[r2SCAN] hexagonal B1 Ge3 Nb5 [P6₃/mcm, hexagonal]: critical temperature T_c (Coulomb pseudopotential μ* = 0.10) = 3.8 K, critical temperature T_c (Coulomb pseudopotential μ* = 0.16) = 1.4 K
[r2SCAN with HSE06 band edges] tetragonal Mg1 N2 Sn1 [I4̄2d, tetragonal], Al_Sn (remark: further charges may be stable): ZPL of the conduction-band-to-defect transition (initial charge state 0) = 1.46 eV, E_rel (e⁻ capture at q = 0) = 0.49 eV, mean phonon energy E_ph for capture of an electron by the 0 charge state = 59 meV, lower-bound Huang-Rhys factor for capture of an electron by the defect with charge 0 = 8.3, classical CC-diagram barrier to nonradiative electron trapping by a defect of charge 0 = 0.48 eV, emission maximum assuming radiative electron capture by a center of charge 0 = 0.97 eV
[PBEsol] hexagonal Ga1 In1 O7 Zn4 [P6₃/mmc, hexagonal], under biaxial strain of -2.4% in the (112̄0) plane: lowest zone-center optical phonon frequency (negative if imaginary) = 23.17 cm⁻¹
[r2SCAN with HSE06 band edges] ZnC2O4 [P21/c], F on O's site, site 4e at 0.2 0.2 0.82 (remark: further charges may be stable): (0/+1) donor level above the valence band = 3.24 eV, donor ionization energy (0/+1) = 1.94 eV, acceptor ionization energy (-1/0) = 4.09 eV, (-1/0) acceptor level below the conduction band = 1.09 eV
[r2SCAN] Cs3BiSe3 [P213]: ε_elec from r2SCAN = 4.05
[r2SCAN+rVV10] orthorhombic Au1 Cl3 Fr4 [Cmmm, orthorhombic]: c-axis electron effective mass = 0.44 m_0, effective mass of electrons along the crystallographic a axis = 0.47 m_0, electron effective mass along b = 1.6 m_0
[r2SCAN+D4] trigonal Bi1 Ga3 Ge1 Li1 Sb1 [P3m1, trigonal]: mass density = 6.02 g/cm³, energy relative to competing phases = 20 meV atom⁻¹, total density of states (TDOS) at E_F = 0.01 per eV per atom
[r2SCAN] orthorhombic Mg4 Rh1 Y1 [Pmma, orthorhombic]: volume = 22.0 Å³/atom
[r2SCAN] Ag2InSn [Amm2]: bulk modulus = 66 GPa
[r2SCAN] tetragonal Co1 Rh8 [I4/mmm, tetragonal]: theoretical band gap = 0.00 eV
[r2SCAN with HSE06 band edges] orthorhombic Ba4 O10 Ti3 [Fmm2, orthorhombic], N_O, 8d site (0.24, 0, 0.27): ZPL of the conduction-band-to-defect transition (initial charge state 0) = 2.08 eV, E_rel (e⁻ capture at q = 0) = 1.10 eV, mean phonon energy E_ph for capture of an electron by the 0 charge state = 60 meV, lower-bound Huang-Rhys factor for capture of an electron by the defect with charge 0 = 18.4, classical CC-diagram barrier to nonradiative electron trapping by a defect of charge 0 = 0.22 eV, emission maximum assuming radiative electron capture by a center of charge 0 = 0.98 eV
[HSE06 + SOC] BaAg2SnS4 [I222], electrons: S at carrier concentration 1e+18 cm⁻³ and T = 900 K = -494 μV K⁻¹, S at carrier concentration 1e+19 cm⁻³ and T = 900 K = -299 μV K⁻¹, S at carrier concentration 1e+20 cm⁻³ and T = 900 K = -128 μV K⁻¹
[r2SCAN+rVV10] triclinic C₂₂H₂₈Cl₆O₂Sn₂ [P1̄, triclinic]: m*_DOS (electrons) = 3.5 m_0, effective density of states for electrons at room temperature = 1.6e+20 per cm³, gap to the next-higher conduction band = 0.03 eV, m_h* = 6.9 m_0, valence-band density-of-states effective mass = 7.7 m_0, effective density of states at the valence band edge at room temperature = 5.4e+20 per cm³
[r2SCAN] orthorhombic Cs1 I5 S1 Ta1 Tl1 [Imm2, orthorhombic] (remark: doubtful): m_e* = 0.96 m_0
[r2SCAN] rhombohedral Ga4 N3 P1 [R3m, rhombohedral], at 4 GPa: cell parameter a = 3.309 angstrom, unit-cell parameter c = 33.02 angstrom, mass density = 5.598 g/cm³, mean nearest-neighbour (NN) spacing = 1.981 angstrom, smallest first-neighbour distance of nitrogen = 1.933 angstrom, longest N–neighbour distance in the first coordination sphere = 2.001 angstrom
[r2SCAN+rVV10] monoclinic F1 O4 Pb1 Re1 [C2/m, monoclinic]: electric field gradient V_zz at F = 5.16 ×10²¹ V/m², η_Q(F) = 0.55
[SevenNet-0 (machine-learned potential)] tetragonal Al5 Co1 Cu4 [P4/mmm, tetragonal] (remark: doubtful: it relaxed to a cell whose proportions differ from the given one's by over 8%; without LO-TO splitting): highest-frequency Γ mode without LO–TO splitting = 304 cm⁻¹
[r2SCAN with HSE06 band edges] TaMoN/c-BN(110) stack (remark: this method failed its lab check): φ_Bn = 3.16 eV, φ_Bp = 2.63 eV
[r2SCAN+rVV10] rhombohedral Cr1 F1 Te2 [R3̄m, rhombohedral]: net magnetization = 0.33 T, degree of spin polarisation at the Fermi energy = 64 %
[PET-MAD-S 1.6 (machine-learned potential)] hexagonal Pt2 Sr1 Zn3 [P6/mmm, hexagonal], [112̄0], [11̄00] shear strain component = +1.12%: lowest zone-center optical phonon frequency (negative if imaginary) = 87.43 cm⁻¹
[r2SCAN] hexagonal Co1 Ir1 Nb1 [P6₃/mmc, hexagonal]: volume = 13.8 Å³/atom
[TM] MgZn5Se2Te4 [P3m1]: theoretical widest band gap in the vicinity of the Fermi level = 0.995 eV, theoretical energy gap between occupied and unoccupied states = 0.995 eV
[r2SCAN shifted to the HSE06 gap] monoclinic Cd1 K1 Li1 O2 [C2/m, monoclinic]: direct-transition absorption onset at α = 1 × 10⁴ cm⁻¹ = 2.84 eV, theoretical absorption onset energy minus bandgap = 0.04 eV, direct-transition absorption onset at α = 10 × 10⁴ cm⁻¹ = 3.53 eV, α at 589 nm (direct transitions only) = 0.00 per μm, limiting efficiency of a 0.5-micrometre-thick solar cell based on the direct absorption spectrum = 6.3 %
[HSE06 + SOC] tetragonal InTe, hole transport: largest ratio of power factor to scattering time at room temperature = 3.6 ×10¹⁰ W/(m K² s), largest ratio of power factor to scattering time at 600 K = 7.9 ×10¹⁰ W/(m K² s), largest ratio of power factor to scattering time at 900 K = 12 ×10¹⁰ W/(m K² s)